DFT results

Within r2SCAN+rVV10 with HSE06 band edges, the monoclinic Nb$_{2}$O$_{5}$(100)/tetragonal SnO$_{2}$(100) interface, lattice match 3 is found to have a ΔE$_{v}$ (Nb$_{2}$O$_{5}$ relative to SnO$_{2}$) of 0.255 eV and a ΔE$_{c}$ (Nb$_{2}$O$_{5}$ relative to SnO$_{2}$) of 1.51 eV.